First-principles data

When Y₃AgAu₂Cu₃In₃ (Imm2) is calculated with PET-MAD-S 1.6 (machine-learned potential), the isotropic shear modulus μ (Hill approximation) is 23.05 GPa, the Hill-averaged Young's modulus is 62.95 GPa, the largest normal-mode wavenumber at the simulation cell's Brillouin-zone center is 169.1 cm^-1, the ΔE_mix vs. F4̄3m YAgCuIn and F4̄3m YAuCuIn is -2.513 meV atom⁻¹, the Poisson's ratio (Voigt–Reuss–Hill average) is 0.366 and the polycrystalline P-wave velocity is 3.450 km s⁻¹.
We ran GGA-PBEsol on KMg₄Bi₃ (R3̄m) and found that its isotropic shear modulus μ (Hill approximation) is 15.55 GPa, its Hill-averaged Young's modulus is 38.81 GPa, its elastic constant C11 is 54.77 GPa, its elastic constant C12 is 23.21 GPa, its elastic constant C13 is 11.94 GPa and its elastic constant C33 is 36.23 GPa.
We ran GGA-PBEsol on Zn₆Ta₃VO₁₆ (Cm) and found that its isotropic shear modulus μ (Hill approximation) is 41.13 GPa, its Hill-averaged Young's modulus is 110.2 GPa, its largest normal-mode wavenumber at the simulation cell's Brillouin-zone center is 859.1 cm^-1, its ΔE_mix vs. Cmce Zn₃V₂O₈ and Cmce Zn₃Ta₂O₈ is -0.302 meV atom⁻¹, its Poisson's ratio (Voigt–Reuss–Hill average) is 0.340 and its polycrystalline P-wave velocity is 5.027 km s⁻¹.
We ran PET-OMat-S+D3(BJ) (machine-learned potential) on RbNaMg2P2 (P4mm) and found that its isotropic shear modulus μ (Hill approximation) is 16.25 GPa, its Hill-averaged Young's modulus is 40.54 GPa, its elastic constant C11 is 80.23 GPa, its elastic constant C12 is 7.28 GPa, its elastic constant C13 is 17.40 GPa and its elastic constant C33 is 25.29 GPa.
When BeMg2ZnS4 (P-42m) is calculated with GGA-PBEsol, the isotropic shear modulus μ (Hill approximation) is 27.51 GPa, the Hill-averaged Young's modulus is 73.09 GPa, the largest normal-mode wavenumber at the simulation cell's Brillouin-zone center is 491.2 cm^-1, the ΔE_mix vs. P4̄3m BeZn₃S₄ and P4̄3m BeMg₃S₄ is 8.177 meV atom⁻¹, the Poisson's ratio (Voigt–Reuss–Hill average) is 0.329 and the polycrystalline P-wave velocity is 6.327 km s⁻¹.
When OsSbS (P21/c) is calculated with r²SCAN, the isotropic shear modulus μ (Hill approximation) is 108.6 GPa, the Hill-averaged Young's modulus is 266.1 GPa, the Poisson's ratio (Voigt–Reuss–Hill average) is 0.225, the polycrystalline P-wave velocity is 5.480 km s⁻¹ and the vt (polycrystal) is 3.264 km s⁻¹.
We ran PET-MAD-S 1.6 (machine-learned potential) on YSc₂InN (P4/mmm) and found that its isotropic shear modulus μ (Hill approximation) is 66.43 GPa, its Hill-averaged Young's modulus is 158.5 GPa, its elastic constant C11 is 165.5 GPa, its elastic constant C12 is 57.19 GPa, its elastic constant C13 is 42.12 GPa and its elastic constant C33 is 161.9 GPa.
We ran PET-OMAD-S+D3(BJ) (machine-learned potential) on AlPSnS (P3m1) and found that its isotropic shear modulus μ (Hill approximation) is 29.49 GPa, its Hill-averaged Young's modulus is 73.28 GPa, its elastic constant C11 is 105.5 GPa, its elastic constant C12 is 26.00 GPa, its elastic constant C13 is 22.13 GPa and its elastic constant C33 is 79.62 GPa.
We ran MACE-MPA-0+D3(BJ) (machine-learned potential) on Na₂SnGeBr₆ (R3) and found that its isotropic shear modulus μ (Hill approximation) is 7.27 GPa, its Hill-averaged Young's modulus is 19.81 GPa, its elastic constant C11 is 30.71 GPa, its elastic constant C12 is 17.10 GPa, its elastic constant C13 is 22.19 GPa and its elastic constant C33 is 36.35 GPa.
We ran PET-MAD-S 1.6 (machine-learned potential) on YSc5WO12 (P1) and found that its isotropic shear modulus μ (Hill approximation) is 77.03 GPa, its Hill-averaged Young's modulus is 200.2 GPa, its largest normal-mode wavenumber at the simulation cell's Brillouin-zone center is 819.7 cm^-1, its ΔE_mix vs. R3̄ Sc₆WO₁₂ and R3̄ Y₆WO₁₂ is 6.449 meV atom⁻¹, its Poisson's ratio (Voigt–Reuss–Hill average) is 0.300 and its polycrystalline P-wave velocity is 7.230 km s⁻¹.
We ran MACE-MPA-0 (machine-learned potential) on BaCaZn₄O₆ (C2/m) and found that its isotropic shear modulus μ (Hill approximation) is 52.31 GPa, its Hill-averaged Young's modulus is 136.6 GPa, its largest normal-mode wavenumber at the simulation cell's Brillouin-zone center is 526.6 cm^-1, its Poisson's ratio (Voigt–Reuss–Hill average) is 0.305, its polycrystalline P-wave velocity is 5.752 km s⁻¹ and its vt (polycrystal) is 3.044 km s⁻¹.
When BaSr₃Cl₄F₄ (I4mm) is calculated with SevenNet-0 (machine-learned potential), the isotropic shear modulus μ (Hill approximation) is 13.10 GPa, the Hill-averaged Young's modulus is 35.88 GPa, the elastic constant C11 is 89.26 GPa, the elastic constant C12 is 25.96 GPa, the elastic constant C13 is 25.22 GPa and the elastic constant C33 is 82.49 GPa.
We ran MACE-MPA-0 (machine-learned potential) on Cr₂Ru₃Rh₃Cd₄ (Pmmm) and found that its isotropic shear modulus μ (Hill approximation) is 51.42 GPa, its Hill-averaged Young's modulus is 138.0 GPa, its Poisson's ratio (Voigt–Reuss–Hill average) is 0.342, its polycrystalline P-wave velocity is 4.566 km s⁻¹, its vt (polycrystal) is 2.240 km s⁻¹ and its Debye temperature (elastic) is 298.8 K.
We ran PET-OMAD-S (machine-learned potential) on Mg2Al3InTe8 (Pm) and found that its isotropic shear modulus μ (Hill approximation) is 13.22 GPa, its Hill-averaged Young's modulus is 34.23 GPa, its largest normal-mode wavenumber at the simulation cell's Brillouin-zone center is 334.8 cm^-1, its ΔE_mix vs. Ama2 MgAl₂Te₄ and Ama2 MgIn₂Te₄ is 3.195 meV atom⁻¹, its Poisson's ratio (Voigt–Reuss–Hill average) is 0.295 and its polycrystalline P-wave velocity is 3.125 km s⁻¹.
When K₂PdF₃Cl (Amm2) is calculated with PET-MAD-S 1.6 (machine-learned potential), the isotropic shear modulus μ (Hill approximation) is 10.58 GPa, the Hill-averaged Young's modulus is 27.62 GPa, the Poisson's ratio (Voigt–Reuss–Hill average) is 0.305, the polycrystalline P-wave velocity is 3.367 km s⁻¹, the vt (polycrystal) is 1.782 km s⁻¹ and the Debye temperature (elastic) is 219.5 K.
We ran MACE-MPA-0 (machine-learned potential) on Hf₂V₃Co (R3̄m) and found that its isotropic shear modulus μ (Hill approximation) is 49.29 GPa, its Hill-averaged Young's modulus is 133.6 GPa, its elastic constant C11 is 209.2 GPa, its elastic constant C12 is 118.5 GPa, its elastic constant C13 is 121.1 GPa and its elastic constant C33 is 251.6 GPa.
When Mn₄Fe₂Si₃Ge₃ (Imm2) is calculated with SevenNet-0 (machine-learned potential), the isotropic shear modulus μ (Hill approximation) is 43.94 GPa, the Hill-averaged Young's modulus is 121.5 GPa, the largest normal-mode wavenumber at the simulation cell's Brillouin-zone center is 400.9 cm^-1, the ΔE_mix vs. Cmmm Mn₂FeGe₃ and Cmmm Mn₂FeSi₃ is 2.022 meV atom⁻¹, the Poisson's ratio (Voigt–Reuss–Hill average) is 0.382 and the polycrystalline P-wave velocity is 6.138 km s⁻¹.
When Ti3TeS5 (Cm) is calculated with r²SCAN+D3(BJ), the isotropic shear modulus μ (Hill approximation) is 23.61 GPa, the Hill-averaged Young's modulus is 59.24 GPa, the largest normal-mode wavenumber at the simulation cell's Brillouin-zone center is 401.0 cm^-1 and the Poisson's ratio (Voigt–Reuss–Hill average) is 0.255.
We ran r²SCAN on Sr₂CuO₂I (R3̄m) and found that its isotropic shear modulus μ (Hill approximation) is 20.37 GPa, its Hill-averaged Young's modulus is 53.84 GPa, its elastic constant C11 is 84.28 GPa, its elastic constant C12 is 39.50 GPa and its elastic constant C13 is 29.87 GPa.
When SnPb2SiO8 (Immm) is calculated with SevenNet-l3i5 (machine-learned potential) (remark: doubtful: the cell is unstable against strain in DFT), the isotropic shear modulus μ (Hill approximation) is 56.35 GPa, the Hill-averaged Young's modulus is 149.8 GPa, the Poisson's ratio (Voigt–Reuss–Hill average) is 0.329, the polycrystalline P-wave velocity is 5.362 km s⁻¹, the vt (polycrystal) is 2.708 km s⁻¹ and the Debye temperature (elastic) is 390.4 K.
When CaY2ZrO6 (R3) is calculated with SevenNet-0+D3(BJ) (machine-learned potential), the isotropic shear modulus μ (Hill approximation) is 54.91 GPa, the Hill-averaged Young's modulus is 144.3 GPa, the elastic constant C11 is 234.4 GPa, the elastic constant C12 is 124.0 GPa, the elastic constant C13 is 84.61 GPa and the elastic constant C33 is 151.9 GPa.
When SrPdCl4 (I4/mcm) is calculated with PET-OMat-S+D3(BJ) (machine-learned potential), the isotropic shear modulus μ (Hill approximation) is 13.48 GPa, the Hill-averaged Young's modulus is 36.22 GPa, the elastic constant C11 is 50.28 GPa, the elastic constant C12 is 31.08 GPa, the elastic constant C13 is 30.14 GPa and the elastic constant C33 is 65.80 GPa.
When Ba₄HgPb₂ (R3̄m) (on the lattice of Sr4HgPb2) is calculated with SevenNet-l3i5 (machine-learned potential), the isotropic shear modulus μ (Hill approximation) is 9.37 GPa, the Hill-averaged Young's modulus is 25.97 GPa, the elastic constant C11 is 53.78 GPa, the elastic constant C12 is 36.24 GPa, the elastic constant C13 is 26.98 GPa and the elastic constant C33 is 55.12 GPa.